When amorphous Al₂O₃ covered by crystalline MoTiN₂, interfacial oxygen 7 nm⁻² is calculated with r2SCAN (remark: a learned potential made the glass; this method failed its lab check), the gate electrode EWF is 5.676 eV. When amorphous HfO₂ covered by crystalline Re, interfacial oxygen 4.5 nm⁻² is calculated with r2SCAN (remark: a learned potential made the glass; this method failed its lab check), the gate electrode EWF is 4.494 eV.